formula	symmetry	method	result
InS	C2/m	HSE06 hybrid DFT	calculated layer band gap 2.79 eV
LaNI	C2/m	HSE06 hybrid DFT	calculated layer band gap 1.31 eV
CoBr2 (cobalt(II) bromide)	P-3m1	HSE06 hybrid DFT	calculated layer band gap 3.53 eV
GeO	Pbcm	HSE06 hybrid DFT	calculated layer band gap 4.09 eV
EuUI6	C2/c	HSE06 hybrid DFT	calculated layer band gap 1.43 eV
KC4O3SF9	P-1	HSE06 hybrid DFT	calculated layer band gap 7.60 eV
CrTaS4	P2/m	r²SCAN+rVV10	calculated layer band gap 0.13 eV; calculated layer least direct gap 0.14 eV; calculated layer band gap with spin-orbit coupling 0.12 eV
InSnF3	Cm	HSE06 hybrid DFT	calculated layer band gap 3.87 eV
MoSe2 (molybdenum diselenide)	P63/mmc	r²SCAN+rVV10	calculated layer band gap 1.57 eV
Sb2Se3 (antimony selenide)	R-3m	r²SCAN+rVV10	calculated layer band gap 0.78 eV; calculated layer least direct gap 1.03 eV; calculated layer band gap with spin-orbit coupling 0.66 eV
LiUI4	C2/m	HSE06 hybrid DFT	calculated layer band gap 2.25 eV
Na3BiO(OH)4·2H2O	P-1	HSE06 hybrid DFT	calculated layer band gap 4.76 eV